DFT results

LaPtGa2Al (Imm2); DFT-r2SCAN; cell volume: 200.4 Å³; number of formula units Z: 2; volume per atom: 20.04 Å³
Ba3V2O7 (P2_1/c); DFT-r2SCAN; conventional cell volume (48 atoms): 908.2 Å³
VPd14Ga (P4/mmm); DFT-r2SCAN; cell volume (16 atoms): 235.8 Å³
CaVPt2Sn (I-4m2); vdW-DF3-opt2; unit-cell volume: 198.5 Å³; number of formula units Z: 2
AuGaS2 (R-3m); DFT (LDA); cell volume V (hexagonal axes, 12 atoms): 233.5 Å³; volume per atom: 19.46 Å³
CaAgSn2 (P4/nmm); PET-MAD-S 1.6 (machine-learned potential); cell volume V (Z = 2): 199.3 Å³
CoGaSn (F-43m); DFT-r2SCAN; unit cell volume (12 atoms): 203.0 Å³
La3MnSb (P4mm); HISS; unit-cell volume (5 atoms): 143.7 Å³; volume per atom: 28.73 Å³